First-principles data

With r²SCAN, we obtain for Y8AsP3S4 [R-3m] a field gradient Vzz (As) of 1.19 ×10²¹ V/m², a field gradient's asymmetry (As) of 0.00, a quadrupole coupling size (As) of 8.91 MHz, a highest NQR line (As) of 4.46 MHz, a field gradient Vzz (P) of 0.62 ×10²¹ V/m² and a field gradient's asymmetry (P) of 0.21.